DFT results

* cubic Mg3Pt4B3 (space group #220): r²SCAN ε″ (interband, 0.5 eV) 30, ε″ (interband, 0.75 eV) 26, ε″ (interband, 1 eV) 18, ε″ (interband, 1.25 eV) 13, ε″ (interband, 1.5 eV) 17, ε″ (interband, 2 eV) 30
* Sc2MgC (space group P63/mmc): r²SCAN ε″ (interband, 3 eV) 6.6, ε″ (interband, 5 eV) 5.3
* monoclinic Ba3Pt2Ga4 (space group #12): r²SCAN ε″ (interband, 3 eV) 8.0, ε″ (interband, 5 eV) 4.8
* tetragonal Ca2PdSn2 (space group #127): r²SCAN ε″ (interband, 0.5 eV) 3.3, ε″ (interband, 0.75 eV) 5.0, ε″ (interband, 1 eV) 22, ε″ (interband, 1.25 eV) 34, ε″ (interband, 1.5 eV) 32, ε″ (interband, 2 eV) 18
* orthorhombic Ca3Au2Zn3 (space group #63): r²SCAN ε″ (interband, 0.5 eV) 107, ε″ (interband, 0.75 eV) 63, ε″ (interband, 1 eV) 41, ε″ (interband, 1.25 eV) 29, ε″ (interband, 1.5 eV) 16, ε″ (interband, 2 eV) 12
* orthorhombic SrIn2 (space group #74): r²SCAN ε″ (interband, 3 eV) 14, ε″ (interband, 5 eV) 3.4
* orthorhombic Y6Au5 (space group #71): r²SCAN ε″ (interband, 3 eV) 4.5, ε″ (interband, 5 eV) 7.0
* ScRu4Ge3 (space group I4/mmm): r²SCAN ε″ (interband, 0.5 eV) 9.6, ε″ (interband, 0.75 eV) 4.7, ε″ (interband, 1 eV) 5.3, ε″ (interband, 1.25 eV) 11, ε″ (interband, 1.5 eV) 14, ε″ (interband, 2 eV) 16
* PdPt15Zn4 (space group P4/mmm): r²SCAN ε″ (interband, 0.5 eV) 97, ε″ (interband, 0.75 eV) 85, ε″ (interband, 1 eV) 60, ε″ (interband, 1.25 eV) 40, ε″ (interband, 1.5 eV) 32, ε″ (interband, 2 eV) 21
* tetragonal Ag2CuGeS4 (space group #82): r²SCAN ε″ (interband, 0.5 eV) 20, ε″ (interband, 0.75 eV) 8.0, ε″ (interband, 1 eV) 4.2, ε″ (interband, 1.25 eV) 1.7, ε″ (interband, 1.5 eV) 1.0, ε″ (interband, 2 eV) 0.60
* tetragonal La2NiIn8 (space group #123): r²SCAN ε″ (interband, 3 eV) 10, ε″ (interband, 5 eV) 7.7
* monoclinic Ca2Ni2Si (space group #15): r²SCAN ε″ (interband, 3 eV) 8.4, ε″ (interband, 5 eV) 5.0
* orthorhombic Ni2Cu2Zn7 (space group #44): r²SCAN ε″ (interband, 0.5 eV) 61, ε″ (interband, 0.75 eV) 38, ε″ (interband, 1 eV) 34, ε″ (interband, 1.25 eV) 29, ε″ (interband, 1.5 eV) 27, ε″ (interband, 2 eV) 16
* cubic TaTc (space group #221): r²SCAN ε″ (interband, 3 eV) 27, ε″ (interband, 5 eV) 19
* rhombohedral ordered Ba0.25Ca0.75Al2 (space group #160): r²SCAN ε″ (interband, 0.5 eV) 93, ε″ (interband, 0.75 eV) 47, ε″ (interband, 1 eV) 29, ε″ (interband, 1.25 eV) 19, ε″ (interband, 1.5 eV) 27, ε″ (interband, 2 eV) 17
* cubic Y4IrAl12 (space group #229): r²SCAN ε″ (interband, 3 eV) 15, ε″ (interband, 5 eV) 9.5